Computed values

Task: estimate the PBEsol + spin-orbit coupling result for Zr6AuIn (space group Pm-3, cubic).
Answer: ⟨v_F²⟩^(1/2) 0.32 ×10⁶ m/s, ω_log 15 meV, α²F(ω)/ω-weighted RMS phonon energy 17 meV, λ⟨ω²⟩ 120 meV², energy below which phonons contribute 50% of the EPC constant λ 16 meV and phonon cutoff energy 31 meV

Q: What does r2SCAN give for Zr2Sb (space group I4/mmm, tetragonal)?
A: The ⟨v_F²⟩^(1/2) is 0.45 ×10⁶ m/s, the ω_log is 13 meV, the α²F(ω)/ω-weighted RMS phonon energy is 17 meV, the λ⟨ω²⟩ is 120 meV², the energy below which phonons contribute 50% of the EPC constant λ is 15 meV and the phonon cutoff energy is 32 meV.